YLuF6 (P2/m, no. 10); PBEsol; volume of the conventional unit cell (8 atoms) 112.3 Å³
MnSnPAs (I212121); PET-OMat-S (machine-learned potential) (remark: not the ground state; doubtful: it relaxed to a cell whose proportions differ from the given one's by over 8%); conventional cell volume 407.6 Å³; number of formula units Z 4; volume per atom 25.48 Å³
CePtIn (P-62m); PBEsol; unit cell volume 197.1 Å³; number of atoms in the cell 9
NaPtB (P213, no. 198); r2SCAN; unit-cell volume 191.5 Å³; number of atoms in the cell 12
Mn2NiAuSb2 (R3m, no. 160); PBE; cell volume (hexagonal axes, Z = 3) 355.4 Å³
In3GaS4 (I-42m); PET-OMat-S (machine-learned potential); volume of the unit cell 405.0 Å³; number of formula units Z 2
PtNi3 (R-3m, no. 166); HSE12; cell volume V (hexagonal axes) 154.3 Å³; number of formula units Z 3
WSiP3 (P63/mmc, no. 194); rev-vdW-DF2; unit cell volume 359.6 Å³; number of atoms in the cell 20